[r2SCAN+U] clinopyroxene SrCoGe2O6: unit cell volume (Z = 4) = 504.4 Å³
[DFT (PBE)] PdTl2 (I4/mcm): unit cell volume = 280.1 Å³, number of formula units Z = 4
[PET-OMAD-S+D3(BJ) (machine-learned potential)] Ga6PAs5 (P3m1, #156): unit cell volume (Z = 1) = 258.6 Å³
[DFT (r2SCAN)] Au2SbCuIn2 (P-4m2, #115): unit cell volume = 134.6 Å³, number of atoms in the cell = 6, volume per atom = 22.43 Å³
[PBE+D3(BJ)] ZnGa2Se4 (C2, #5): unit cell volume (14 atoms) = 339.1 Å³
[DFT (r2SCAN)] SrNiZn (C2/m, #12): unit cell volume (Z = 4) = 258.0 Å³, volume per atom = 21.50 Å³
[BEEF-vdW] Ta3CrW2C3 (P3m1, #156): unit cell volume = 115.6 Å³, number of atoms in the cell = 9
[rVV10] ordered GeS0.5Se1.5 (P-3m1, #164): unit cell volume (12 atoms) = 275.1 Å³
[PET-OMat-S (machine-learned potential)] SrCaNI (P-6m2, #187): unit cell volume (Z = 2) = 202.0 Å³
[DFT (r2SCAN)] Sc6Be3Si8 (P-62m, #189): unit cell volume = 272.2 Å³, number of atoms in the cell = 17
[DFT (PBEsol)] Ba2Zn2SiSn (P-6m2, #187): unit cell volume = 169.5 Å³, number of formula units Z = 1
[PBE+D4] RbP2BiSe6 (P21): unit cell volume = 556.8 Å³, number of atoms in the cell = 20, volume per atom = 27.84 Å³